Simulation summary

Task: estimate the DFT (r2SCAN) result for Y$_{6}$AuSe$_{5}$ (C2/m).
Answer: reflectance (450 nm) 25 %, reflectance (550 nm) 40 %, reflectance (633 nm) 49 % and reflectance (650 nm) 50 %

Q: What does r2SCAN with HSE06 band edges give for a FeGe contact on Ge(110)?
A: The electron barrier is 0.53 eV and the hole barrier is 0.13 eV.

Q: What does r2SCAN+rVV10 give for SnS (Cmc2$_{1}$)?
A: The elastic constant (C11) is 81.9 GPa, the elastic constant (C12) is 17.0 GPa, the elastic constant (C13) is 33.5 GPa, the elastic constant (C22) is 52.5 GPa, the elastic constant (C23) is 9.6 GPa and the elastic constant (C33) is 37.4 GPa.

Task: estimate the r2SCAN and PBEsol+U result for PdCrGeO6 (P42nm).
Answer: elastic constant (C11) 309 GPa, elastic constant (C12) 232 GPa, elastic constant (C13) 171 GPa, elastic constant (C33) 513 GPa, elastic constant (C44) 108 GPa and elastic constant (C66) 235 GPa

Task: estimate the hybrid DFT (HSE06) result for C$_{8}$H$_{16}$MnN$_{8}$O$_{6}$ (P2$_{1}$/c).
Answer: calculated band gap 4.0 eV

Q: What does DFT (PBEsol) give for MnRh$_{2}$WO$_{8}$ (Cmmm) ((100) plane strained biaxially by -3.6%)?
A: The density of states within about 0.4 eV of the Fermi level is 0.412 states/eV per atom, the spin polarisation near the Fermi level is 10.62 %, the largest spin moment on one atom is 2.127 μB, the energy relative to the unstrained cell is 56.16 meV/atom and the mean in-plane stress, positive in tension is -25.52 GPa.

Task: estimate the HSE06 with spin–orbit coupling result for positive charge carriers (holes) in CsAl(SO$_{4}$)$_{2}$ (P$\bar{3}$m1).
Answer: Seebeck coefficient at 600 K (doping 1e+18 per cm³) 842 μV/K, Seebeck coefficient at 600 K (doping 1e+19 per cm³) 644 μV/K, Seebeck coefficient at 600 K (doping 1e+20 per cm³) 445 μV/K and Seebeck coefficient at 600 K (doping 1e+21 per cm³) 245 μV/K

Q: What does PET-OMAD-S+D3(BJ) (machine-learned potential) give for Ga$_{2}$B$_{4}$As$_{3}$Sb$_{3}$ (P3m1) (remark: without LO-TO splitting)?
A: The highest zone-center phonon frequency is 657 cm-1.